First-principles data

With r2SCAN+rVV10, we obtain for melt-quenched amorphous Al20.3La14.1Ba7O58.6 (remark: a learned potential made the glass) a mass density (ρ) of 4.80 g/cm3.
With r2SCAN+rVV10, we obtain for cubic antiperovskite BiCa3N a calculated density of 4.95 g/cm3 and a cohesive energy of 4.05 eV per atom.
With r2SCAN+rVV10, we obtain for melt-quenched amorphous Si19.8La13.9B5.9O42.2N18.1 (remark: a learned potential made the glass) a mass density (ρ) of 4.298 g/cm3, a Young's modulus (Y) of 101 GPa, a ⟨CN_cation⟩ of 4.92, an average distance between bonded atoms of 2.085 Å and an energy of formation ΔE_f of -2.65 eV per atom.
Calculations on delta-Al3Ni2 with r2SCAN yield a calculated density of 4.89 g/cm3, an energy relative to the most stable decomposition products of -29 meV per atom, a cohesive energy of 4.66 eV per atom and a total DOS at the Fermi energy of 0.24 per eV per atom. Experiment gives it a density of 4.9 g/cm³.
With r2SCAN, we obtain for CaPtGa2O5 in Pmmm a calculated density of 6.44 g/cm3, an energy relative to the most stable decomposition products of 292 meV per atom, a cohesive energy of 4.82 eV per atom and a total DOS at the Fermi energy of 0.25 per eV per atom.
With r2SCAN+rVV10, we obtain for melt-quenched amorphous Si34.4Al6.1O22.6N36.9 (remark: a learned potential made the glass) a mass density (ρ) of 2.802 g/cm3, a Young's modulus (Y) of 173.709 GPa, a ⟨CN_cation⟩ of 4.017, an average distance between bonded atoms of 1.726 Å and an energy of formation ΔE_f of -1.726 eV per atom.
Calculations on Ce2SbTe in P4/mmm with r2SCAN+rVV10 yield a calculated density of 6.60 g/cm3, an energy relative to the most stable decomposition products of 0 meV per atom, a cohesive energy of 5.06 eV per atom and a total DOS at the Fermi energy of 0.62 per eV per atom.
Calculations on melt-quenched amorphous Sn25.1Zn12.4O62.5 with r2SCAN+rVV10 (remark: a learned potential made the glass) yield a mass density (ρ) of 6.31 g/cm3.
Calculations on tetragonal intermetallic SrIn4 in No. 139 with r2SCAN yield a calculated density of 6.222 g/cm3, an avg. NN distance r_NN of 3.041 Å, an a of 4.908 Å, a c lattice constant of 12.12 Å and an average nearest-neighbor distance at the 16-coordinate Sr site of 3.819 Å.
Calculations on triclinic As6Br2CaHg3O18 in No. 2 with r2SCAN+rVV10 yield a calculated density of 5.95 g/cm3, an energy relative to the most stable decomposition products of 17 meV per atom and a cohesive energy of 3.93 eV per atom.
With r2SCAN, we obtain for monoclinic BeHg2Mg2S8Zn3 in No. 6 a calculated density of 4.479 g/cm3, an avg. NN distance r_NN of 2.326 Å, an a of 6.740 Å, a unit cell dimension b of 3.888 Å, a c lattice constant of 13.09 Å and a β angle of the conventional unit cell of 100.0 deg.
With r2SCAN, we obtain for monoclinic barium scandium phosphide (Ba3Sc2P4) in No. 15 a calculated density of 3.95 g/cm3, an energy relative to the most stable decomposition products of 44 meV per atom and a cohesive energy of 4.49 eV per atom.
Calculations on melt-quenched amorphous InSiAsSe (atomic ratio In:Si:As:Se = 14:19:7:60) with r2SCAN+rVV10 (remark: a learned potential made the glass) yield a mass density (ρ) of 4.11 g/cm3.
With r2SCAN, we obtain for monoclinic palladium telluride (Pd13Te2) in No. 12 a calculated density of 11.54 g/cm3, an energy relative to the most stable decomposition products of 13 meV per atom, a cohesive energy of 4.01 eV per atom and a total DOS at the Fermi energy of 0.72 per eV per atom.
Calculations on tetragonal carbon diselenide (CSe2) in No. 136 with HSE06+D3 yield a calculated density of 2.638 g/cm3, an avg. NN distance r_NN of 1.686 Å, an a of 5.794 Å, a c lattice constant of 6.375 Å and a first-shell ⟨d⟩ at the Se site of 1.686 Å.
Calculations on triclinic C2O6Zr in No. 2 with r2SCAN+rVV10 yield a calculated density of 3.07 g/cm3, an energy relative to the most stable decomposition products of 50 meV per atom and a cohesive energy of 6.42 eV per atom.
With r2SCAN, we obtain for orthorhombic SSi3Ti2 in No. 63 a calculated density of 4.03 g/cm3, a cohesive energy of 5.18 eV per atom and a total DOS at the Fermi energy of 0.198 per eV per atom.
Calculations on tetragonal GeTeZr in No. 129 (spin polarization neglected) with r2SCAN+rVV10 yield a calculated density of 7.07 g/cm3, a cohesive energy of 5.10 eV per atom and a total DOS at the Fermi energy of 0.177 per eV per atom. Experimentally, GeTeZr (tetragonal, P4/nmm) has a density of 7.51 g/cm³ (directly measured, not X-ray).
With r2SCAN+rVV10, we obtain for orthorhombic InS6Sb3 in No. 36 a calculated density of 4.28 g/cm3, an energy relative to the most stable decomposition products of 107 meV per atom and a cohesive energy of 3.28 eV per atom.
With r2SCAN, we obtain for hexagonal strontium copper arsenide (SrCuAs) in No. 194 a calculated density of 5.61 g/cm3, an energy relative to the most stable decomposition products of -83 meV per atom and a cohesive energy of 3.80 eV per atom.
With r2SCAN+U, we obtain for FeSn2F11 in Ibam a calculated density of 4.61 g/cm3.
Calculations on Ba3PdZn2 in C2/m with r2SCAN yield a calculated density of 5.13 g/cm3, an energy relative to the most stable decomposition products of 33 meV per atom, a cohesive energy of 2.53 eV per atom and a total DOS at the Fermi energy of 0.79 per eV per atom.
Calculations on orthorhombic intermetallic Cr2Rh3 in No. 63 with r2SCAN yield a calculated density of 10.12 g/cm3, an energy relative to the most stable decomposition products of 39 meV per atom, a cohesive energy of 4.77 eV per atom and a total DOS at the Fermi energy of 0.94 per eV per atom.
Calculations on cubic ordered InSb0.25As0.75 in No. 215 with r2SCAN+rVV10 yield a calculated density of 5.63 g/cm3, an energy relative to the most stable decomposition products of 18 meV per atom and a cohesive energy of 3.12 eV per atom.
With r2SCAN+U, we obtain for orthorhombic cesium thallium nickel fluoride (CsTlNiF6) in No. 74 a calculated density of 5.34 g/cm3 and an energy relative to the most stable decomposition products of 5 meV per atom.
With r2SCAN, we obtain for tetragonal intermetallic Sc4RuAg3 in No. 123 a calculated density of 6.620 g/cm3, an avg. NN distance r_NN of 2.883 Å, an a of 3.306 Å, a c lattice constant of 13.88 Å and an average nearest-neighbor distance at the 8-coordinate Ru site of 2.784 Å.
With r2SCAN, we obtain for orthorhombic intermetallic Mn3Pd5 in No. 65 a calculated density of 9.73 g/cm3, an energy relative to the most stable decomposition products of 2 meV per atom, a cohesive energy of 4.25 eV per atom and a total DOS at the Fermi energy of 0.29 per eV per atom.
With a learned potential, we obtain for melt-quenched amorphous GeAsSe (atomic ratio Ge:As:Se = 9:8:83) a mass density (ρ) of 4.082 g/cm3, an atomic number density of 31.483 atoms/nm³ and a mean number of nearest neighbours per atom of 2.262.
Calculations on trigonal bismuth manganese vanadium telluride (BiMnV2Te2) in No. 164 with r2SCAN+rVV10 yield a calculated density of 7.46 g/cm3, an energy relative to the most stable decomposition products of 101 meV per atom, a cohesive energy of 3.81 eV per atom and a total DOS at the Fermi energy of 0.47 per eV per atom.
Calculations on hexagonal yttrium beryllium carbide (Y6BeC5) in No. 193 with r2SCAN+rVV10 yield a calculated density of 4.82 g/cm3, an energy relative to the most stable decomposition products of 37 meV per atom, a cohesive energy of 6.11 eV per atom and a total DOS at the Fermi energy of 0.08 per eV per atom.
Calculations on cubic intermetallic Sc2FeRu in No. 225 with r2SCAN yield a calculated density of 6.17 g/cm3, an energy relative to the most stable decomposition products of 159 meV per atom, a cohesive energy of 5.01 eV per atom and a total DOS at the Fermi energy of 0.62 per eV per atom.
With r2SCAN+rVV10, we obtain for amorphous silicon titanium oxide (Ti/(Si+Ti) = 0.08) (remark: a learned potential made the glass) a mass density (ρ) of 2.273 g/cm3, a Young's modulus (Y) of 65.691 GPa, a ⟨CN_cation⟩ of 4.025, an average distance between bonded atoms of 1.637 Å and an energy of formation ΔE_f of -2.992 eV per atom.